Calculated properties

OFR2 predicts that Nd2O3 in P-3m1 has a cell volume V (5 atoms) of 73.44 Å³.
AM05 gives Ni2 Pd1 Zn3 in P4/mmm a cell volume V (Z = 1) of 72.03 Å³.
r2SCAN gives RaMn2ThO6 in P4/mmm a cell volume V of 124.5 Å³ and a number of atoms in the cell of 10.
PET-MAD-S 1.6+D3(BJ) (machine-learned potential) gives At1 Hf1 N1 in Pmmn a cell volume V (6 atoms) of 147.3 Å³.
MACE-MPA-0 (machine-learned potential) gives Br5 K2 Sb1 in C2 a cell volume V (16 atoms) of 722.7 Å³ and a volume per atom of 45.17 Å³.
rev-vdW-DF2 gives Mo1 Se1 Te1 in Amm2 a cell volume V of 273.6 Å³ and a number of formula units Z of 4.
PBEsol predicts that As1 Cd2 P3 Si2 in C2 has a cell volume V of 344.8 Å³ and a number of atoms in the cell of 16.
PBEsol gives potassium orthomolybdate (K₂MoO₄) in C2/m a cell volume V of 503.6 Å³ and a number of formula units Z of 4.